1. Ca2Mg2Hg in I4/mmm: r2SCAN, from the optical spectrum Drude plasma frequency 5.49 eV
2. ThCoGa in No. 189: r2SCAN, from the optical spectrum Drude plasma frequency 3.15 eV
3. CsKAu in Cmcm: r2SCAN, from the optical spectrum Drude plasma frequency 2.38 eV
4. Pt2Ga3Al in Pn-3m: r2SCAN+rVV10, from the optical spectrum Drude plasma frequency 8.03 eV
5. ThCTe in No. 12: r2SCAN, from the optical spectrum Drude plasma frequency 2.49 eV
6. NaCa2MgPd2Cd4 in No. 127: r2SCAN, from the optical spectrum Drude plasma frequency 4.51 eV
7. CaIn2Te in No. 139, wavelength: 633, thickness: 10: PBEsol, from the optical spectrum Drude plasma frequency 5.41 eV
8. Lu3BeB5 in No. 189: r2SCAN, from the optical spectrum Drude plasma frequency 4.86 eV